orthorhombic Mn3As2 (Cmc21) by r2SCAN -> bulk modulus B 60 GPa
monoclinic C14H18I2N2P2 (P21) by r²SCAN + SOC -> spin-orbit-induced spin splitting in the valence band 0.00 meV, k-linear spin-splitting coefficient of the valence band 0.09 eV Å, CB spin splitting 14 meV, conduction-band spin-splitting coefficient α 0.07 eV Å
Ni2Pt5Zn (Pbam) by r2SCAN -> Ni 3d electron count per atom (filled states) 8.7, Ni 3d-band center vs. EF (occupied states) -2.01 eV, Pt 5d electron count per atom (filled states) 9.1, Pt 5d-band center vs. EF (occupied states) -3.47 eV, Zn 3d electron count per atom (filled states) 10, Zn 3d-band center vs. EF (occupied states) -7.19 eV
Li3WN3 (R3m) by r2SCAN -> calculated minimum direct energy gap 0.60 eV, calculated electronic band gap Eg with SOC included 0.60 eV
orthorhombic CuNi4 (Immm) by r2SCAN -> T_lum (film thickness 10 nm) 22 %, spectral width of the hyperbolic regime 0.00 eV, mean imaginary part of the interband dielectric function from 800 to 2500 nm 46
I4/mmm Pt2Si(100) on Pm-3m Ti3AlC(100) by r²SCAN+rVV10 -> work of separation 3.40 J/m², minimum interfacial distance 2.44 Å, contact potential difference 1.56 eV
RbTlMoO4 (P21/m) by HSE06 -> calculated minimum direct energy gap 4.42 eV, calculated electronic band gap Eg with SOC included 4.01 eV, calculated smallest direct gap including spin–orbit coupling (SOC) 4.20 eV
tetragonal ZnRuCoTi (P4mm) by r2SCAN -> real relative permittivity (n² − k²) at 633 nm 7.8, ε2 at 633 nm 24
NaCl-type CdS, uniaxial strain ∥ [001]: +3% by HSE06 -> lowest zone-center optical phonon frequency (negative if imaginary) 36.66 cm^-1
orthorhombic MoTi4N3 (Cmcm) by r2SCAN -> mean atomic volume 11.2 A^3/atom
monoclinic Ti2Am3NaSb2O14 (C2/m) by r2SCAN -> conduction-band effective mass 7.30 mₑ
orthorhombic Li4K2AsSb (Pmm2) by PET-MAD-S 1.6 (machine-learned potential) -> mean atomic volume 25.1 A^3/atom